DFT results

Within DFT (r2SCAN), cubic Sc6Au2CO (space group #225) is found to have an ε_2^inter(0.5 eV) of 42, an ε_2^inter(0.75 eV) of 16, an ε_2^inter(1 eV) of 15, an ε_2^inter(1.25 eV) of 13, an ε_2^inter(1.5 eV) of 11 and an ε_2^inter(2 eV) of 17. Within hybrid DFT (HSE06), the (010) monoclinic cesium gold bromide Cs3Au2Br11 surface (space group #14) (top layer Br, then Cs, from the bulk band edges) is found to have a valence band maximum below the vacuum level of 6.8 eV. the (11-20) rhombohedral KPO2NH surface (space group #148) (top layer K, then O) was studied in DFT (r2SCAN), where its surface energy per unit area equals 0.4 J/m². tetragonal intermetallic Zr2IrAl8 (space group #123) was studied in DFT (r2SCAN), where its main component V_zz of the EFG tensor at Zr equals -1.30 ×10²¹ V/m², its EFG asymmetry (Zr) equals 0.00, its unsigned quadrupole coupling constant (QCC) of Zr equals 5.54 MHz and its max. NQR freq. (Zr) equals 1.66 MHz. Fm-3m Rb2Te(111)/P6_3/mmc WSe2(0001) was studied in r2SCAN+rVV10, where its interface separation energy equals 0.237 J/m², its smallest cross-interface atomic separation equals 3.62 Å and its interface dipole Δ equals -1.05 eV. Within r2SCAN+rVV10, monoclinic molybdenum iodide MoI3 (space group #12) is found to have an I-site bond length averaged over the 2 nearest neighbours of 2.806 Å. trigonal Ga3SbN3As (space group #156) was studied in hybrid DFT (HSE06), where its lowest ω_opt(Γ) (< 0 if imaginary) equals 44.54 cm-1. Within DFT (r2SCAN), monoclinic C2H4AgN5O5 (space group #9) is found to have a NLO coefficient d_powder of 2.41 pm/V, a d_max for E(2ω) ∥ E(ω) of 4.64 pm/V and a Miller's rule coefficient Δ of 0.365 pm/V. Within SevenNet-l3i5 (machine-learned potential), Pb2AlNbO6 (space group Fm-3m) is found to have a lowest ω_opt(Γ) (< 0 if imaginary) of -32.61 cm-1. Within DFT (r2SCAN), HfGe3O8 (space group C2/m) is found to have a Hf-site bond length averaged over the 6 nearest neighbours of 2.056 Å. Ba3U2VS9 (space group P-3m1) was studied in r2SCAN+rVV10, where its effective mass of conduction electrons within the a–b plane equals 3.7 m0. Within r2SCAN+rVV10, In–Ge–As–Se glass (18 at.% In, 10 at.% Ge, 27 at.% As and 45 at.% Se) (remark: a learned potential made the glass) is found to have a mass density (ρ) of 5.047 g/cm^3, an E of 28.209 GPa, an average coordination number of 3.133, an average bond length d_avg of 2.565 Å and a formation energy per atom of -0.248 eV per atom.